DFT-r2SCAN run on Pd5Au2Bi (No. 139) finished: worst-axis resistivity scaling figure of merit ρ0 × λ = 15.2 ×10⁻¹⁶ Ω m²
DFT-r2SCAN run on ScRuCuZn (No. 47), Mössbauer signal from 99Ru nuclei finished: chemical isomer shift of Ru relative to ruthenium metal = -0.37 mm/s, e²qQ for Ru = -0.75 mm/s, Vzz at the Ru nucleus = -9.68 ×10²¹ V/m², EFG asymmetry parameter η at the Ru site = 0.56
r²SCAN+rVV10 run on Mg2P2Se6 (No. 148) finished: P 3p orbital occupancy per atom = 3.0, Se 4p orbital occupancy per atom = 4.7, centroid of the occupied Se 4p PDOS (E_VBM = 0) = -2.14 eV
DFT-r2SCAN run on Ca5CuAu2 (No. 55) finished: interband imaginary permittivity ε″ at 0.5 eV = 67, interband imaginary permittivity ε″ at 0.75 eV = 36, interband imaginary permittivity ε″ at 1 eV = 28, interband imaginary permittivity ε″ at 1.25 eV = 30, interband imaginary permittivity ε″ at 1.5 eV = 23, interband imaginary permittivity ε″ at 2 eV = 9.3
r²SCAN+U run on Ba2CuZnFe2F14 (No. 15) finished: distance to the convex hull = 19 meV per atom, theoretical density = 4.93 g/cm3
r²SCAN+rVV10 run on Ra3Nb2S7 (No. 139) finished: electronic density of states at the Fermi level N(EF) = 0.23 per eV per atom
DFT-r2SCAN run on Na2Rh3O6 (No. 12) finished: saturation magnetic polarisation Js = 0.090 T, spin polarization P at the Fermi energy = -69 %
r²SCAN+rVV10 run on CoTeSe (No. 156) finished: intensity reflection coefficient at 450 nm = 51 %, intensity reflection coefficient at 550 nm = 53 %, intensity reflection coefficient at 633 nm = 51 %, intensity reflection coefficient at 650 nm = 49 %
DFT-r2SCAN run on HfAu2 (No. 139) finished: magnetization M = 0.06 μB/atom
DFT-r2SCAN run on Ca2ScRh7P3 (No. 119) finished: interband imaginary permittivity ε″ at 3 eV = 11, interband imaginary permittivity ε″ at 5 eV = 6.2
DFT-r2SCAN run on ScMgZr (No. 107) finished: dNN(Sc–Zr) = 3.12 Å, dNN(Mg–Zr) = 3.21 Å
r²SCAN+rVV10 run on cubic Pd13Te3(110)/CsCl-type ErMg(110) finished: ideal work of separation (W_sep) = 3.79 J/m^2, shortest interatomic distance across the interface = 2.56 Å, Φ(film) − Φ(substrate) = 1.15 eV
DFT-HSE06 run on BaAgSF (No. 129), Ba_{Ag} center (remark: further charges may be stable) finished: (+1/0) donor level above the valence band = 2.50 eV, (+1/0) donor level below the conduction band = 0.02 eV
r²SCAN+U, with HSE06's ε∞ run on spinel magnesium chromite finished: static dielectric constant = 8.7; vs expt.: static permittivity = 10 (spinel)
r²SCAN+D4 run on Cs2Rb3H5 (No. 12) finished: orientationally averaged electronic relative permittivity εr,∞ = 2.724, zero-frequency electronic refractive index (directional average) = 1.651
rev-vdW-DF2 run on europium oxybromide (No. 129) finished: magnetization M = 2.00 μB/atom
DFT-r2SCAN run on SrPtIn (No. 11) finished: Sr 4d partial density of states at the Fermi level per eV per Sr atom = 0.42, Pt 5d partial density of states at the Fermi level per eV per Pt atom = 0.24, In 5s partial density of states at the Fermi level per eV per In atom = 0.063, In 5p partial density of states at the Fermi level per eV per In atom = 0.72
DFT-r2SCAN run on Y3CuN (No. 63) finished: bare plasma frequency ωpl = 2.12 eV, Fermi velocity vF (rms) = 2.78 ×10⁵ m/s, ρ·λ = 33.8 ×10⁻¹⁶ Ω m², minimum unscreened plasma frequency = 0.96 eV, largest intraband plasma frequency = 2.69 eV, resistivity–mean free path product along the best axis = 21.7 ×10⁻¹⁶ Ω m²
DFT-r2SCAN run on Na2In2IrO6 (No. 12) finished: absolute value of eQV_zz/h at the indium nucleus = 178 MHz, highest In NQR frequency = 29.6 MHz
DFT-r2SCAN run on NbRh2Pt6 (P42/mnm) finished: average Bader charge of Nb = 1.72 e, average Bader charge of Rh = 0.01 e, average Bader charge of Pt = -0.29 e
DFT-r2SCAN run on HfTiPd6 (P4/mmm) finished: magnitude of ms(Ti) with SOC = 0.27 μ_B
DFT-r2SCAN run on CaLaSi3 (No. 63) finished: average Bader charge of Ca = 1.32 e, average Bader charge of La = 1.37 e, average Bader charge of Si = -0.90 e
a dielectric-dependent hybrid + SOC run on NaNbO3/LaGaxSc1−xO3 (x = 0.25) grown on SrTiO3(001) (remark: this method failed a lab check: barrier for electrons) finished: CBO (second layer relative to the first layer) = 3.09 eV
PBEsol + SOC run on CuInSn (No. 216) finished: total e–ph coupling constant = 0.39, share of the total EPC constant due to the three lowest-frequency phonon branches = 44 %, superconducting transition temperature = 0.16 K, superconducting critical temperature Tc (anisotropic calculation) = 0.18 K, Tc^McMillan = 0.19 K, Tc^AD = 0.19 K